Calculations on Sc4Zr5 (I4/mmm) with DFT-r2SCAN yield an average interband dielectric loss factor ε″ over the 800–2500 nm band of 45.
Calculations on WRu3 (P-6m2) with DFT-r2SCAN yield a W RMS displacement per axis at 0 K of 0.028 Å and a Ru RMS displacement per axis at 0 K of 0.032 Å.
With r2SCAN+U, we obtain for Ni(VO)2(PO4)2 (P21/c) a dNN(P–O) of 1.52 Å, a dNN(V–O) of 1.66 Å and a dNN(Ni–O) of 2.04 Å.
With DFT-r2SCAN, we obtain for Sr2PtH6 (Cmce) a Pt 5d orbital occupancy per atom of 9.1, a centre of gravity of the occupied Pt 5d states with respect to the top of the valence band of -3.19 eV, a H 1s orbital occupancy per atom of 1.4 and a centre of gravity of the occupied H 1s states with respect to the top of the valence band of -3.47 eV.
Calculations on V14Al (P42/mnm) with DFT-r2SCAN yield a net magnetization of 0.00 μB per atom.
Calculations on La3NiAl5 (P-62m) with DFT-r2SCAN yield an electric field gradient Vzz at La of -5.22 ×10²¹ V/m², an asymmetry parameter of the electric field gradient at La of 0.38, an absolute value of the nuclear quadrupole coupling constant of lanthanum of 26.0 MHz, a highest La NQR frequency of 5.48 MHz, an electric field gradient Vzz at Ni of 3.20 ×10²¹ V/m² and an asymmetry parameter of the electric field gradient at Ni of 0.00.
Calculations on BaIn2Te4 (Cccm) (300 K) with r2SCAN+rVV10 yield an a-axis phonon thermal conductivity κph of 2.0 W/mK, a κL,b of 1.2 W/mK and a phonon thermal conductivity parallel to c of 1.2 W/mK.
With r2SCAN+SOC, we obtain for holes in BiNbO4 (C2/c) a maximum power factor per unit relaxation time (PF/τ) at 300 K of 18 ×10¹⁰ W/(m K² s), a maximum power factor per unit relaxation time (PF/τ) at 600 K of 38 ×10¹⁰ W/(m K² s) and a maximum power factor per unit relaxation time (PF/τ) at 900 K of 53 ×10¹⁰ W/(m K² s).
Calculations on HgZn3SeTe3 (R3m) with SevenNet-l3i5 (machine-learned potential) yield a volume of 29.8 Å³ per atom.
Calculations on Tl2AcScTe4 (P2/m) with r2SCAN+rVV10 shifted to the HSE06 gap yield a theoretical optical absorption onset relative to Eg of 1.06 eV, a photon energy hν at the 10 per micron onset of direct absorption of 2.41 eV, a direct optical absorption coefficient α at λ = 589 nm of 4.4 per μm and a theoretical maximum power conversion efficiency of a 0.5 μm thick solar cell from direct absorption of 9.7 %.
With DFT-r2SCAN, we obtain for ZrMnSi (Pnma) a product of resistivity and electron mean free path along the least favourable axis of 89.1 ×10⁻¹⁶ Ω m².
Calculations on Ag2MgSiTe4 (I-42m) with r2SCAN+rVV10 yield a modulus of rigidity (G) of 14 GPa and a Young's modulus of 37 GPa.
With DFT-r2SCAN, we obtain for Ta3N4 (I4/mmm) a crystallographic density Dx of 12.74 g/cm^3, a decomposition energy (negative if stable) of 83 meV atom⁻¹, an energy of cohesion of 7.37 eV per atom and a total density of states (TDOS) at EF of 0.20 per eV per atom.
Calculations on RbMg(SO4)2 (P-3) with DFT-r2SCAN yield a magnetic transition temperature from mean-field theory (MFT) of 124 K.
With optB88-vdW, we obtain for the Ba2Au5Ga (1 0 0) surface (I4mm) (13.0 Å thick film) (remark: doubtful: it includes the strain energy of another functional's geometry) a surface formation energy of 0.78 J/m^2.
Calculations on Na2Cu5Si4O14 (P-1) with DFT-HSE06 yield a theoretical smallest direct band-gap energy Eg,dir of 4.04 eV.